First-principles data

## Mn2Pd3Ag4Au2 (C2/m)
PBEsol results
unit cell volume: 343.2 Å³
number of atoms in the cell: 22
volume per atom: 15.60 Å³

## Sr2HfPbO6 (Amm2)
MACE-MPA-0 (machine-learned potential) results
conventional cell volume (20 atoms): 301.0 Å³

## TiNbRu2 (P4/mmm)
PET-MAD-S 1.6 (machine-learned potential) results
conventional cell volume: 61.45 Å³
number of formula units Z: 1

## NiGa2 (Im-3m)
r2SCAN results
cell volume V (Z = 14): 597.7 Å³
volume per atom: 14.23 Å³

## KBiTi2O6 (P1)
r2SCAN results
unit-cell volume: 497.2 Å³
number of formula units Z: 4

## Pb2CdSn3S6 (C2/m)
WC results
unit cell volume (24 atoms): 583.7 Å³
volume per atom: 24.32 Å³

## E-phase TiNiSi
MACE-MPA-0 (machine-learned potential) results
unit cell volume: 159.2 Å³
number of formula units Z: 4

## TaWRe2P4 (Fmm2)
HSE06 results
unit cell volume: 457.0 Å³
number of atoms in the cell: 32